{"compound": "Ag2SiSe3", "space_group": "Cc", "method": "r²SCAN+rVV10", "bulk modulus [GPa]": 41}
{"compound": "Ba2AgBi", "space_group": "Fm-3m", "system": "free holes", "method": "HSE06 + spin-orbit coupling", "thermoelectric power at 900 K and a carrier density of 1e+18 cm⁻³ [μV K⁻¹]": -17, "thermoelectric power at 900 K and a carrier density of 1e+19 cm⁻³ [μV K⁻¹]": 23, "thermoelectric power at 900 K and a carrier density of 1e+20 cm⁻³ [μV K⁻¹]": 195, "thermoelectric power at 900 K and a carrier density of 1e+21 cm⁻³ [μV K⁻¹]": 103}
{"compound": "In2GeSe", "space_group": "I-42d", "system": "In vacancy, in the growth that favours it most", "method": "r²SCAN+rVV10 with HSE06 band edges", "remark": "further charges may be stable", "defect formation energy E^f for a mid-gap Fermi level [eV]": 2.19}
{"compound": "CrThO4(IO3)2", "space_group": "P212121", "method": "r2SCAN", "energy above the convex hull [meV atom⁻¹]": 0.0, "E_coh per atom [eV atom⁻¹]": 4.46, "calculated density [g/cm³]": 5.51, "SOC-corrected formation energy [eV atom⁻¹]": -1.565}
{"compound": "Ba3CoRu2O9", "space_group": "P-3m1", "system": "600 K", "method": "r²SCAN+U", "phonon frequency below which 50% of the heat is carried for a grain size of 100 nm [cm-1]": 80, "phonon frequency below which 90% of the heat is carried for a grain size of 100 nm [cm-1]": 242}
{"compound": "CsAgNiF5", "space_group": "Imma", "method": "r²SCAN+U", "volume magnetization μ0M [T]": 0.087}
{"compound": "marcasite-type ruthenium ditelluride", "system": "interstitial hydrogen (H_i), in the growth limit that most favours this defect", "method": "r²SCAN with HSE06 band edges", "defect formation energy E^f for a mid-gap Fermi level [eV]": 1.70}
{"compound": "C5H4N2O5Pb", "space_group": "P21/c", "system": "(001)-oriented surface, H (out of PbH2O) termination above H (out of PbH2O), O (out of CO2N), H (out of CHON), CON (out of CHON), C3O, CON (out of CO2N), H, PbHO (out of PbH2O), PbHO (out of PbH2O) and H", "method": "r²SCAN+rVV10", "displacement of surface hydrogen atoms away from the middle of the slab [Å]": -0.18}
{"compound": "Ba3Ir(CN)3", "space_group": "P63/m", "system": "300 K", "method": "r2SCAN", "lattice contribution to the thermal conductivity parallel to a [W/mK]": 1.5, "b-axis lattice thermal conductivity [W/mK]": 1.5}
{"compound": "Sc4HfCd", "space_group": "P4/mmm", "method": "r2SCAN", "intrinsic resistivity at 300 K [μΩ cm]": 89.8}
{"compound": "Sc2TiN3", "space_group": "I4/mmm", "method": "r²SCAN+DMFT at 600 K, paramagnetic", "DMFT mass renormalization": 1.12, "Sommerfeld constant per formula unit calculated within DMFT [mJ/(mol K²)]": 3.4, "instantaneous local moment from dynamical mean-field theory [μ_B]": 1.359, "long-time local moment from DMFT [μ_B]": 0.10, "DMFT-calculated electronic gap of the paramagnet [eV]": 0.0}
{"compound": "Ba4PbP", "space_group": "P4/mmm", "method": "PET-OMat-S (machine-learned potential)", "ΔEf [eV atom⁻¹]": -0.62}
{"compound": "BaIrBr6", "space_group": "R-3m", "method": "PBEsol", "bulk modulus [GPa]": 25}
{"compound": "NpS2I2", "space_group": "C2/m", "method": "r²SCAN+rVV10", "E_coh per atom [eV atom⁻¹]": 3.92, "calculated density [g/cm³]": 5.35, "SOC-corrected formation energy [eV atom⁻¹]": -1.108}
{"compound": "Sr3Ir4Al4", "space_group": "I-43m", "method": "r2SCAN", "remark": "metallic, and in good metals electrons carry most of the heat", "K/G": 2.39, "longitudinal sound velocity [km/s]": 4.46, "vt [km/s]": 2.31, "average sound speed v_avg [km/s]": 2.59, "Debye temperature [K]": 278, "minimal lattice thermal conductivity (k_min) [W/mK]": 0.66}
{"compound": "C11H16Cl2HgN4", "space_group": "P-1", "method": "r²SCAN+rVV10", "energy above the convex hull [meV atom⁻¹]": 217, "E_coh per atom [eV atom⁻¹]": 4.39, "calculated density [g/cm³]": 2.30, "SOC-corrected formation energy [eV atom⁻¹]": -0.137}